DFT results

According to MACE-MPA-0 (machine-learned potential), Sr2PdPtP2 in Pc has a lowest optical phonon at the zone centre (negative if imaginary) of 65.90 cm⁻¹. According to r2SCAN+U, Ca5Mn4O9 in Cm has a nearest neighbours (Mn–O) of 2.20 Å and a nearest neighbours (Ca–O) of 2.31 Å. At the r2SCAN level, Ca3YIn12 in P4/mmm shows a plasma frequency of 6.08 eV, a rms Fermi velocity of 9.05 ×10⁵ m/s, a resistivity times mean free path of 12.9 ×10⁻¹⁶ Ω m², a lowest plasma frequency of 5.83 eV, a highest plasma frequency of 6.20 eV and a resistivity times mean free path along best axis of 12.3 ×10⁻¹⁶ Ω m². According to LC-ωPBE, VPb2I6 in C2/m has a calculated band gap of 6.8 eV. In experiments on NaBaP3O9·3H2O (P-1), the density is 2.771 g/cm³ (single crystal, X-ray density). According to r2SCAN, NaBaP3O9·3H2O in P-1 has an energy above hull of 35 meV/atom, a cohesive energy of 4.67 eV/atom and a density of 2.75 g/cm³. At the r2SCAN level, the (012) surface of Fe4O5 in Cmcm shows a work function of 4.6 eV. At the r2SCAN+rVV10 shifted to the HSE06 gap level, C10H8O2 in P-1 shows an onset of direct absorption at 1 per μm of 5.31 eV, a calculated onset above band gap of 0.42 eV, an onset of direct absorption at 10 per μm of 5.50 eV, a direct absorption at 589 nm of 0.00 per μm and an efficiency of an ideal solar cell 0.5 μm thick by direct absorption of 0.0 %. At the rigid-ion Morse (force field) level, MgNi2O3 in C2/c (remark: not the ground state) shows a transverse speed of sound in a polycrystal of 4.428 km/s and an elastic Debye temperature of 696.0 K. According to r2SCAN, K3Ta3O6(BO3)2 in P-62m has a vibrational free energy (50 K) of 76 meV/atom, a vibrational free energy (100 K) of 74 meV/atom, a vibrational free energy (200 K) of 63 meV/atom, a vibrational free energy (298 K) of 45 meV/atom, a vibrational free energy (600 K) of -46 meV/atom and a vibrational free energy (1000 K) of -219 meV/atom. At the r2SCAN + SOC level, InGa2N3 in Cmc21 shows a undoped Seebeck coefficient (a, 900 K) of -598 μV/K, a undoped Seebeck coefficient (b, 900 K) of -599 μV/K and a undoped Seebeck coefficient (c, 900 K) of -621 μV/K. At the r2SCAN level, La2IrPt3Sb4 in P-4m2 shows an absorption of a small sphere in water (400 to 700 nm) of 17 μm²/μm³ and an absorption of a small sphere in water (700 to 1350 nm) of 6.7 μm²/μm³. According to r2SCAN, RbK2Gd(AsO4)2 in P-3m1 has a volume of 17 Å³ per atom. At the r2SCAN level, PdAs2 in Pnnm shows a permittivity at 633 nm (ε1) of 6.0 and a permittivity at 633 nm (ε2) of 26. According to HSE06 + SOC, CsCl-type PbS has a undoped Seebeck coefficient with scattering by density of states (300 K) of -22 μV/K, a undoped Seebeck coefficient with scattering by density of states (600 K) of -74 μV/K and a undoped Seebeck coefficient with scattering by density of states (900 K) of -76 μV/K. At the HSE06 level, Ca3Al2P4 in Pnnm shows a calculated band gap of 1.6 eV. At the r2SCAN level, Y3Rh4Sn4 in Immm shows a unscreened plasma energy of free electrons of 3.25 eV, a least unscreened plasma energy over polarisations of 2.03 eV, a lowest plasmon of 14.35 eV, a plasmonic quality −ε1/ε2 at 633 nm of 0.10, a sunlight absorbed by an opaque piece of 45 % and a daylight through a 10 nm film of 35 %. According to BEEF-vdW, a (110) slab of MnAu8Cu2 (thickness: approx. 8 Å, indexing: ordered cell, substitution: Hg for outermost Au) has a net magnetic moment of 0.4 μB per atom. At the r2SCAN level, TiRh6Zn5 in Cmmm shows a bulk modulus of 200 GPa. According to r2SCAN+rVV10, BaZnS2 in Pnma has a mean Bader charge (Ba) of 1.49 e, a mean Bader charge (Zn) of 0.93 e and a mean Bader charge (S) of -1.21 e. As measured, ThS (Fm-3m) has a formation enthalpy of -94.5 kcal/mol (single crystal, 298 K). According to RPBE, rock-salt ThS has a formation energy of -1.7 eV per atom. According to PBEsol, Ca4Ir2Co2AlGa in C2 has a volume of 19 Å³ per atom. At the r2SCAN + SOC level, beta-MoO3 shows a valence spin splitting of 0.00 meV, a valence spin splitting coefficient α of 0.00 eV Å, a conduction spin splitting of 0.00 meV and a conduction spin splitting coefficient α of 0.00 eV Å. According to r2SCAN, SrMgAu2Ge in Imm2 has a reflectance (450 nm) of 48 %, a reflectance (550 nm) of 55 %, a reflectance (633 nm) of 54 % and a reflectance (650 nm) of 54 %. At the r2SCAN level, Sr6CdZr(BO3)6 in R-3 (temperature: 300 K) shows a lattice thermal conductivity within one 100 nm grain (a) of 1.2 W/(m K), a lattice thermal conductivity within one 100 nm grain (b) of 1.2 W/(m K) and a lattice thermal conductivity within one 100 nm grain (c) of 1.4 W/(m K). According to r2SCAN, PdAuF6 in P-1 has an elastic constant (C44) of 21.4 GPa, an elastic constant (C55) of 24.9 GPa, an elastic constant (C66) of 19.2 GPa, an elastic constant (C14) of -9.8 GPa, an elastic constant (C15) of 8.5 GPa and an elastic constant (C16) of -3.3 GPa. According to r2SCAN, LaZn3 in R-3m has an interband ε2 (3 eV) of 10 and an interband ε2 (5 eV) of 8.4. According to r2SCAN, PuO(CO3) in P63/mmc has an energy above hull of 42 meV/atom, a cohesive energy of 6.13 eV/atom, a density of 5.95 g/cm³ and a formation energy with spin-orbit coupling of -2.444 eV/atom. At the r2SCAN+rVV10 level, GdInBr6 in C2 shows an energy above hull of 28 meV/atom, a cohesive energy of 3.51 eV/atom and a density of 4.74 g/cm³. At the r2SCAN+U+rVV10 level, NaLiCoBr4 in I-4 shows a volume of 29 Å³ per atom. According to r2SCAN with HSE06 band edges, a vanadium atom occupying a germanium lattice site in ordered Ge0.25Si0.75O2 in P3221 has a transition level above valence band (+1/0) of 3.38 eV, a transition level below conduction band (+1/0) of 3.59 eV, a transition level above valence band (0/-1) of 5.11 eV and a transition level below conduction band (0/-1) of 1.86 eV. According to r2SCAN, ZnMoO4 in P2/c (at 600 K) has a lattice thermal conductivity (a) of 2.2 W/(m K), a lattice thermal conductivity (b) of 1.3 W/(m K) and a lattice thermal conductivity (c) of 3.0 W/(m K). At the SevenNet-0+D3(BJ) (machine-learned potential) level, AgAlSe2O8 in C2/m (at 2 GPa) shows a volume of 12 Å³ per atom.